{"compound": "GaNbO4", "space_group": "C2/m", "method": "DFT-PBEsol", "unit-cell volume [Å³]": 298.7, "number of atoms in the cell": 24, "volume per atom [Å³]": 12.44}
{"compound": "MgZr₃Ti₂", "space_group": "P4/mmm", "method": "DFT-PBEsol", "unit cell volume [Å³]": 122.7, "number of atoms in the cell": 6}
{"compound": "Ti₃Ru", "space_group": "Cmcm", "method": "DFT (r2SCAN)", "conventional cell volume (16 atoms) [Å³]": 249.4, "volume per atom [Å³]": 15.59}
{"compound": "NaLi₂TlBr₆", "space_group": "R3", "method": "r2SCAN+rVV10", "cell volume (hexagonal axes, 30 atoms) [Å³]": 792.0}